Calculated properties

Formula & Space group & Theory & Result \\
\hline
orthorhombic BaPdBi$_2$ & #63 & PBEsol & volume of the unit cell 480.5 Å³; number of formula units Z 4 \\
rhombohedral ordered Ga$_{0.2}$Al$_{0.8}$ & #166 & revTPSS & volume of the unit cell (hexagonal axes, 15 atoms) 243.8 Å³; volume per atom 16.25 Å³ \\
cubic TiNH & #216 & LDA & volume of the unit cell 97.35 Å³; number of atoms in the cell 12 \\
wurtzite SiGe & P63mc & r2SCAN & volume of the unit cell 85.17 Å³; number of formula units Z 2 \\
CdZnO2 & I41/amd & PBEsol & volume of the unit cell 182.9 Å³; number of formula units Z 4; volume per atom 11.43 Å³ \\
chalcopyrite ZnSiAs2 & I-42d & PBEsol & volume of the unit cell 340.6 Å³; number of atoms in the cell 16; volume per atom 21.29 Å³ \\
KTi6O4N4 & P21/m & r2SCAN & volume of the unit cell (30 atoms) 347.7 Å³ \\
Zn2Sb2O7 & Fd-3m & r2SCAN & volume of the unit cell 1018 Å³; number of formula units Z 8 \\